{"formula": "Ni6Sr3As4P2", "sg": "Immm, No. 71", "xc": "r2SCAN", "electrons per atom (filled shells, P 3p)": 3.9, "band centre from the Fermi level (filled shells, P 3p) [eV]": -4.81}
{"formula": "PdRu2La4", "sg": "Fdd2, No. 43", "xc": "r2SCAN", "electrons per atom (filled shells, Pd 4d)": 9.3, "band centre from the Fermi level (filled shells, Pd 4d) [eV]": -3.23}
{"formula": "C22H14BrN3", "sg": "Cc, No. 9", "xc": "r2SCAN+rVV10", "electrons per atom (filled shells, Br 4p)": 5.0, "band centre from the valence band top (filled shells, Br 4p) [eV]": -2.55}
{"formula": "Pt3IrSc2Ge4", "sg": "P-4m2, No. 115", "xc": "r2SCAN", "electrons per atom (filled shells, Sc 3d)": 1.8, "band centre from the Fermi level (filled shells, Sc 3d) [eV]": -2.07, "electrons per atom (filled shells, Pt 5d)": 9.0, "band centre from the Fermi level (filled shells, Pt 5d) [eV]": -4.23, "electrons per atom (filled shells, Ir 5d)": 8.1, "band centre from the Fermi level (filled shells, Ir 5d) [eV]": -3.32}
{"formula": "GaScBa2Te5", "sg": "Cmc21, No. 36", "xc": "r2SCAN+rVV10", "electrons per atom (filled shells, Ba 5p)": 6.0, "band centre from the valence band top (filled shells, Ba 5p) [eV]": -13.03, "electrons per atom (filled shells, Sc 3d)": 1.6, "band centre from the valence band top (filled shells, Sc 3d) [eV]": -1.89, "electrons per atom (filled shells, Ga 4s)": 1.2, "band centre from the valence band top (filled shells, Ga 4s) [eV]": -6.88}
{"formula": "Y7Ru6Sn23", "sg": "P-3m1", "xc": "r2SCAN", "electrons per atom (filled shells, Y 4d)": 2.2, "band centre from the Fermi level (filled shells, Y 4d) [eV]": -2.22, "electrons per atom (filled shells, Ru 4d)": 7.6, "band centre from the Fermi level (filled shells, Ru 4d) [eV]": -1.96, "electrons per atom (filled shells, Sn 5s)": 1.4, "band centre from the Fermi level (filled shells, Sn 5s) [eV]": -7.04}
{"formula": "AgPdYSi2", "sg": "I-4m2, No. 119", "xc": "r2SCAN", "electrons per atom (filled shells, Si 3p)": 3.1, "band centre from the Fermi level (filled shells, Si 3p) [eV]": -3.59}
{"formula": "LiFr2F3", "sg": "C2/m, No. 12", "xc": "r2SCAN", "electrons per atom (filled shells, F 2p)": 5.8, "band centre from the valence band top (filled shells, F 2p) [eV]": -0.64}
{"formula": "InZnRh4Sc2", "sg": "R-3m, No. 166", "xc": "r2SCAN", "electrons per atom (filled shells, In 5s)": 1.1, "band centre from the Fermi level (filled shells, In 5s) [eV]": -6.26, "electrons per atom (filled shells, In 5p)": 2.2, "band centre from the Fermi level (filled shells, In 5p) [eV]": -3.23}
{"formula": "SnIn4MgS8", "sg": "R3m, No. 160", "xc": "r2SCAN", "electrons per atom (filled shells, S 3p)": 4.8, "band centre from the Fermi level (filled shells, S 3p) [eV]": -3.81}
{"formula": "Th2LiK3O6", "sg": "C2/m, No. 12", "xc": "r2SCAN", "electrons per atom (filled shells, K 3p)": 6.0, "band centre from the valence band top (filled shells, K 3p) [eV]": -12.26, "electrons per atom (filled shells, Th 6d)": 1.5, "band centre from the valence band top (filled shells, Th 6d) [eV]": -1.88, "electrons per atom (filled shells, Th 5f)": 0.7, "band centre from the valence band top (filled shells, Th 5f) [eV]": -0.83}
{"formula": "InZn3Pt4Ca2", "sg": "P-4m2, No. 115", "xc": "r2SCAN", "electrons per atom (filled shells, In 5p)": 2.5, "band centre from the Fermi level (filled shells, In 5p) [eV]": -3.62}
{"formula": "C10H12ClN3O", "sg": "P-1, No. 2", "xc": "r2SCAN+rVV10", "electrons per atom (filled shells, N 2p)": 3.6, "band centre from the valence band top (filled shells, N 2p) [eV]": -5.29, "electrons per atom (filled shells, Cl 3p)": 5.7, "band centre from the valence band top (filled shells, Cl 3p) [eV]": -0.33}
{"formula": "SnAg3Sr3", "sg": "C2/m, No. 12", "xc": "r2SCAN", "electrons per atom (filled shells, Ag 4d)": 9.9, "band centre from the Fermi level (filled shells, Ag 4d) [eV]": -4.88, "electrons per atom (filled shells, Sn 5s)": 1.7, "band centre from the Fermi level (filled shells, Sn 5s) [eV]": -7.13, "electrons per atom (filled shells, Sn 5p)": 4.0, "band centre from the Fermi level (filled shells, Sn 5p) [eV]": -1.61}
{"formula": "AuAg3Sr2", "sg": "Cm, No. 8", "xc": "r2SCAN", "electrons per atom (filled shells, Ag 4d)": 9.9, "band centre from the Fermi level (filled shells, Ag 4d) [eV]": -4.95, "electrons per atom (filled shells, Au 5d)": 9.8, "band centre from the Fermi level (filled shells, Au 5d) [eV]": -4.49}
{"formula": "tantalum(IV) telluride", "sg": "Pnma, No. 62", "xc": "r2SCAN+rVV10", "electrons per atom (filled shells, Ta 5d)": 4.1, "band centre from the Fermi level (filled shells, Ta 5d) [eV]": -2.26, "electrons per atom (filled shells, Te 5s)": 1.8, "band centre from the Fermi level (filled shells, Te 5s) [eV]": -11.25, "electrons per atom (filled shells, Te 5p)": 4.2, "band centre from the Fermi level (filled shells, Te 5p) [eV]": -2.92}
{"formula": "Li2Mg[B6O7(OH)6]2·2H2O", "sg": "P-1, No. 2", "xc": "r2SCAN+rVV10", "electrons per atom (filled shells, H 1s)": 0.4, "band centre from the valence band top (filled shells, H 1s) [eV]": -6.01, "electrons per atom (filled shells, B 2p)": 1.1, "band centre from the valence band top (filled shells, B 2p) [eV]": -4.91, "electrons per atom (filled shells, O 2p)": 5.0, "band centre from the valence band top (filled shells, O 2p) [eV]": -2.99}
{"formula": "Au2SrSb2", "sg": "P4/nmm, No. 129", "xc": "r2SCAN+rVV10", "electrons per atom (filled shells, Au 5d)": 9.7, "band centre from the Fermi level (filled shells, Au 5d) [eV]": -5.11, "electrons per atom (filled shells, Sb 5s)": 1.8, "band centre from the Fermi level (filled shells, Sb 5s) [eV]": -9.72, "electrons per atom (filled shells, Sb 5p)": 3.9, "band centre from the Fermi level (filled shells, Sb 5p) [eV]": -3.57}
{"formula": "Al6Fe6Mg", "sg": "Immm, No. 71", "xc": "r2SCAN", "electrons per atom (filled shells, Fe 3d)": 6.8, "band centre from the Fermi level (filled shells, Fe 3d) [eV]": -2.46, "electrons per atom (filled shells, Al 3p)": 2.5, "band centre from the Fermi level (filled shells, Al 3p) [eV]": -3.59}
{"formula": "Al5FeLa", "sg": "P4/mmm, No. 123", "xc": "r2SCAN", "electrons per atom (filled shells, La 5d)": 2.9, "band centre from the Fermi level (filled shells, La 5d) [eV]": -2.37, "electrons per atom (filled shells, La 4f)": 0.1, "band centre from the Fermi level (filled shells, La 4f) [eV]": -1.56, "electrons per atom (filled shells, Fe 3d)": 6.9, "band centre from the Fermi level (filled shells, Fe 3d) [eV]": -2.14}
{"formula": "Cu2Tl3F7", "sg": "I4/mmm, No. 139", "xc": "r2SCAN+U", "electrons per atom (filled shells, F 2p)": 5.7, "band centre from the valence band top (filled shells, F 2p) [eV]": -3.22}
{"formula": "Ba2CmReO6", "sg": "Fm-3m", "xc": "r2SCAN", "electrons per atom (filled shells, Ba 5p)": 5.9, "band centre from the Fermi level (filled shells, Ba 5p) [eV]": -13.45, "electrons per atom (filled shells, Cm 6d)": 1.3, "band centre from the Fermi level (filled shells, Cm 6d) [eV]": -4.81, "electrons per atom (filled shells, Cm 5f)": 7.2, "band centre from the Fermi level (filled shells, Cm 5f) [eV]": -2.08}
{"formula": "Ba3Ga2Pb2", "sg": "Immm", "xc": "r2SCAN", "electrons per atom (filled shells, Ba 5p)": 6.0, "band centre from the Fermi level (filled shells, Ba 5p) [eV]": -14.22, "electrons per atom (filled shells, Ga 4s)": 1.2, "band centre from the Fermi level (filled shells, Ga 4s) [eV]": -6.28, "electrons per atom (filled shells, Ga 4p)": 2.5, "band centre from the Fermi level (filled shells, Ga 4p) [eV]": -2.41}
{"formula": "SnGaSe", "sg": "R-3m, No. 166", "xc": "r2SCAN+rVV10", "electrons per atom (filled shells, Ga 4s)": 1.2, "band centre from the Fermi level (filled shells, Ga 4s) [eV]": -7.61, "electrons per atom (filled shells, Ga 4p)": 1.7, "electrons per atom (filled shells, Sn 5s)": 1.3, "band centre from the Fermi level (filled shells, Sn 5s) [eV]": -8.20, "electrons per atom (filled shells, Sn 5p)": 2.7}
{"formula": "Au5Pd5Ba2", "sg": "Pmmm, No. 47", "xc": "r2SCAN", "electrons per atom (filled shells, Ba 5p)": 6.0, "band centre from the Fermi level (filled shells, Ba 5p) [eV]": -13.22, "electrons per atom (filled shells, Pd 4d)": 9.5, "band centre from the Fermi level (filled shells, Pd 4d) [eV]": -2.05, "electrons per atom (filled shells, Au 5d)": 9.8, "band centre from the Fermi level (filled shells, Au 5d) [eV]": -4.12}
{"formula": "C10H6N2O4S", "sg": "P-1, No. 2", "xc": "r2SCAN+rVV10", "electrons per atom (filled shells, N 2p)": 2.7, "band centre from the valence band top (filled shells, N 2p) [eV]": -6.98, "electrons per atom (filled shells, S 3p)": 3.9, "band centre from the valence band top (filled shells, S 3p) [eV]": -3.50}
{"formula": "Ca2LaSbO6", "sg": "R-3", "xc": "r2SCAN", "electrons per atom (filled shells, Sb 5p)": 1.1, "band centre from the valence band top (filled shells, Sb 5p) [eV]": -3.70, "electrons per atom (filled shells, O 2p)": 5.1, "band centre from the valence band top (filled shells, O 2p) [eV]": -1.46}
{"formula": "cesium nonachlorodibismuthate", "sg": "P-3m1, No. 164", "xc": "r2SCAN+rVV10", "electrons per atom (filled shells, Cs 5p)": 6.0, "band centre from the valence band top (filled shells, Cs 5p) [eV]": -6.87, "electrons per atom (filled shells, Bi 6s)": 1.9, "band centre from the valence band top (filled shells, Bi 6s) [eV]": -9.10, "electrons per atom (filled shells, Bi 6p)": 1.9, "electrons per atom (filled shells, Cl 3p)": 5.5}
{"formula": "vanadium dibromide", "sg": "P-3m1, No. 164", "xc": "r2SCAN+U+rVV10", "electrons per atom (filled shells, V 3d)": 3.7, "band centre from the valence band top (filled shells, V 3d) [eV]": -0.88, "electrons per atom (filled shells, Br 4p)": 5.4, "band centre from the valence band top (filled shells, Br 4p) [eV]": -3.30}
{"formula": "Pt3Ni4W", "sg": "C2/m, No. 12", "xc": "r2SCAN", "electrons per atom (filled shells, W 5d)": 4.9, "band centre from the Fermi level (filled shells, W 5d) [eV]": -3.72, "electrons per atom (filled shells, Ni 3d)": 8.8, "band centre from the Fermi level (filled shells, Ni 3d) [eV]": -1.93, "electrons per atom (filled shells, Pt 5d)": 9.0, "band centre from the Fermi level (filled shells, Pt 5d) [eV]": -3.93}
{"formula": "UNp2O6", "sg": "Immm", "xc": "r2SCAN+U", "electrons per atom (filled shells, U 6d)": 1.4, "band centre from the valence band top (filled shells, U 6d) [eV]": -5.11, "electrons per atom (filled shells, U 5f)": 2.7, "band centre from the valence band top (filled shells, U 5f) [eV]": -1.19, "electrons per atom (filled shells, Np 6d)": 1.3, "band centre from the valence band top (filled shells, Np 6d) [eV]": -5.07}
{"formula": "cubic potassium tantalum oxide", "xc": "r2SCAN", "electrons per atom (filled shells, K 3p)": 6.0, "band centre from the valence band top (filled shells, K 3p) [eV]": -11.13, "electrons per atom (filled shells, Ta 5d)": 2.3, "band centre from the valence band top (filled shells, Ta 5d) [eV]": -3.66, "electrons per atom (filled shells, O 2p)": 5.0, "band centre from the valence band top (filled shells, O 2p) [eV]": -2.28}